ZrPd2Bi (space group P4/mmm, no. 123)
functional: r2SCAN
energy above the convex hull: 104 meV atom⁻¹
crystal binding energy relative to isolated atoms: 4.61 eV per atom
DOS at the Fermi level: 0.34 per eV per atom
Sommerfeld constant without mass enhancement: 3.24 mJ/(mol K²)
D_calc: 10.75 g cm⁻³
spin-orbit-corrected formation energy per atom: -0.537 eV per atom

Sr2Rh4Sb3As (space group P-4m2, no. 115)
functional: r2SCAN
energy above the convex hull: 23 meV atom⁻¹
crystal binding energy relative to isolated atoms: 4.37 eV per atom
DOS at the Fermi level: 0.49 per eV per atom
Sommerfeld constant without mass enhancement: 11.6 mJ/(mol K²)
D_calc: 7.97 g cm⁻³
spin-orbit-corrected formation energy per atom: -0.784 eV per atom